Computed values

1. wurtzite-derived ZnSiN2: DFT (LDA) cell volume (Z = 4) 160.7 Å³, volume per atom 10.04 Å³
2. MgCdSn2O4 in Pmm2: r2SCAN+D3(BJ) conventional cell volume 133.8 Å³, number of formula units Z 1, volume per atom 16.73 Å³
3. Sc2O2Te in I4/mmm, no. 139: r2SCAN+rVV10 unit cell volume (10 atoms) 160.7 Å³, volume per atom 16.07 Å³
4. ZrTe in P-3m1, no. 164: DFT-r2SCAN volume of the conventional unit cell 315.0 Å³, number of atoms in the cell 12, volume per atom 26.25 Å³
5. MnTi3 in Immm, no. 71: MACE-MPA-0 (machine-learned potential) unit cell volume (8 atoms) 119.7 Å³
6. CsCN in Pmmn, no. 59: DFT-PBEsol unit cell volume 181.4 Å³, number of atoms in the cell 6
7. Cu5Pd6As in Immm, no. 71: DFT-r2SCAN cell volume 324.5 Å³, number of formula units Z 2
8. AlRhZrBa in F-43m, no. 216: B3LYP cell volume (Z = 4) 349.8 Å³
9. Zr2HfMn2S8 in C2/m, no. 12: DFT-PBEsol volume of the unit cell (26 atoms) 525.1 Å³
10. paraelectric Al2BaO4: rigid-ion Morse (force field) cell volume (Z = 2) 206.7 Å³
11. Pd6Cu2Co in Immm, no. 71: EAM (force field) unit-cell volume 249.0 Å³, number of atoms in the cell 18
12. AlIn2N3 in I-4m2, no. 119: DFT-PBEsol conventional cell volume (12 atoms) 163.6 Å³, volume per atom 13.63 Å³
13. Li4GeS4 in I-42m, no. 121: DFT-r2SCAN unit-cell volume 363.4 Å³, number of formula units Z 2
14. Sr2MgCrO6 in I4/m: DFT-HSE06 (remark: doubtful) unit cell volume 228.0 Å³, number of formula units Z 2
15. Mn2NaKO4 in C2/m, no. 12: r2SCAN+U+rVV10 unit-cell volume (16 atoms) 186.7 Å³, volume per atom 11.67 Å³
16. Sn2GeSiO8 in I-4, no. 82: DFT-r2SCAN unit cell volume 241.9 Å³, number of formula units Z 2